DFT results

cesium lithium manganese oxide CsLiMnO3 (Cmcm, no. 63) by r2SCAN+U → density 4.75 g/cm³
Sr2PdAg (Amm2) by r2SCAN meta-GGA → density 5.52 g/cm³, energy above competing phases 6 meV/atom, cohesive energy 3.10 eV/atom, states at Fermi level 0.44 per eV per atom
cesium lanthanum rhodium arsenide CsLaRh4As4 (P4/mmm, no. 123) by DFT (PBEsol) → density 7.83 g/cm³, states at Fermi level 0.51 per eV per atom
Cr-Au compound CrAu2 (Pnma, no. 62) by r2SCAN meta-GGA → density 14.72 g/cm³, energy above competing phases 6 meV/atom, cohesive energy 3.54 eV/atom, states at Fermi level 0.35 per eV per atom
LiBa2OsO6 (Fm-3m) by DFT (PBE) → density 6.94 g/cm³, cohesive energy 5.32 eV/atom, states at Fermi level 0.53 per eV per atom
strontium lanthanum iron oxide SrLaFe2O6 (C2/m, no. 12) by r2SCAN+U → density 6.10 g/cm³, energy above competing phases 4 meV/atom, states at Fermi level 0.07 per eV per atom
calcium tungsten oxide CaWO4 (P2/c, no. 13) by r2SCAN+U → density 6.24 g/cm³, energy above competing phases 26 meV/atom; vs expt.: CaWO4 (scheelite, I41/a): density = 6 g/cm³ (specific gravity)
MoIrBe (Pnma) by r2SCAN meta-GGA → density 13.07 g/cm³, cohesive energy 5.86 eV/atom, states at Fermi level 0.33 per eV per atom